First-principles data

[r²SCAN] tetragonal LaMg2PtGe (space group I4mm): interband imaginary permittivity ε″ at 3 eV = 11, interband imaginary permittivity ε″ at 5 eV = 7.3
[r²SCAN] tetragonal Mg2Pd5Sb2 (space group P4/mmm): interband imaginary permittivity ε″ at 0.5 eV = 37, interband imaginary permittivity ε″ at 0.75 eV = 47, interband imaginary permittivity ε″ at 1 eV = 59, interband imaginary permittivity ε″ at 1.25 eV = 53, interband imaginary permittivity ε″ at 1.5 eV = 33, interband imaginary permittivity ε″ at 2 eV = 16
[r²SCAN] LaMgSiH (space group P4/nmm): interband imaginary permittivity ε″ at 3 eV = 18, interband imaginary permittivity ε″ at 5 eV = 7.9
[r²SCAN] orthorhombic InSn4 (space group Cmmm): interband imaginary permittivity ε″ at 3 eV = 5.6, interband imaginary permittivity ε″ at 5 eV = 3.3
[r²SCAN] tetragonal Pt2NiAl (space group P4/mmm): interband imaginary permittivity ε″ at 0.5 eV = 19, interband imaginary permittivity ε″ at 0.75 eV = 27, interband imaginary permittivity ε″ at 1 eV = 37, interband imaginary permittivity ε″ at 1.25 eV = 43, interband imaginary permittivity ε″ at 1.5 eV = 35, interband imaginary permittivity ε″ at 2 eV = 36
[r²SCAN] tetragonal Sr2CuZn3Ge4 (space group P-4m2): interband imaginary permittivity ε″ at 3 eV = 18, interband imaginary permittivity ε″ at 5 eV = 7.4
[r²SCAN] Sr2Pt3Zn (space group P63/mmc): interband imaginary permittivity ε″ at 0.5 eV = 53, interband imaginary permittivity ε″ at 0.75 eV = 55, interband imaginary permittivity ε″ at 1 eV = 28, interband imaginary permittivity ε″ at 1.25 eV = 18, interband imaginary permittivity ε″ at 1.5 eV = 17, interband imaginary permittivity ε″ at 2 eV = 18
[r²SCAN] tetragonal CaCrNiP2 (space group I-4m2): interband imaginary permittivity ε″ at 3 eV = 8.2, interband imaginary permittivity ε″ at 5 eV = 8.0
[r²SCAN] Y2MnAl3 (space group R-3m): interband imaginary permittivity ε″ at 0.5 eV = 59, interband imaginary permittivity ε″ at 0.75 eV = 45, interband imaginary permittivity ε″ at 1 eV = 36, interband imaginary permittivity ε″ at 1.25 eV = 24, interband imaginary permittivity ε″ at 1.5 eV = 24, interband imaginary permittivity ε″ at 2 eV = 18
[r²SCAN] cubic MoFe4Rh (space group F-43m): interband imaginary permittivity ε″ at 0.5 eV = 89, interband imaginary permittivity ε″ at 0.75 eV = 65, interband imaginary permittivity ε″ at 1 eV = 54, interband imaginary permittivity ε″ at 1.25 eV = 43, interband imaginary permittivity ε″ at 1.5 eV = 39, interband imaginary permittivity ε″ at 2 eV = 36
[r²SCAN] hexagonal CaFe3Si2 (space group P6/mmm): interband imaginary permittivity ε″ at 0.5 eV = 45, interband imaginary permittivity ε″ at 0.75 eV = 41, interband imaginary permittivity ε″ at 1 eV = 44, interband imaginary permittivity ε″ at 1.25 eV = 44, interband imaginary permittivity ε″ at 1.5 eV = 22, interband imaginary permittivity ε″ at 2 eV = 19
[r²SCAN] SrCo2Ga (space group R-3m): interband imaginary permittivity ε″ at 3 eV = 9.7, interband imaginary permittivity ε″ at 5 eV = 4.4
[r²SCAN] rhombohedral LaPd2Au (space group R-3m): interband imaginary permittivity ε″ at 0.5 eV = 30, interband imaginary permittivity ε″ at 0.75 eV = 30, interband imaginary permittivity ε″ at 1 eV = 23, interband imaginary permittivity ε″ at 1.25 eV = 17, interband imaginary permittivity ε″ at 1.5 eV = 14, interband imaginary permittivity ε″ at 2 eV = 13
[r²SCAN] tetragonal Mo2CrSi (space group P42/mmc): interband imaginary permittivity ε″ at 3 eV = 22, interband imaginary permittivity ε″ at 5 eV = 12
[r²SCAN] monoclinic Sr2AgAu3 (space group Cm): interband imaginary permittivity ε″ at 3 eV = 6.5, interband imaginary permittivity ε″ at 5 eV = 5.0
[r²SCAN+rVV10] B1 terbium antimonide: interband imaginary permittivity ε″ at 3 eV = 11, interband imaginary permittivity ε″ at 5 eV = 12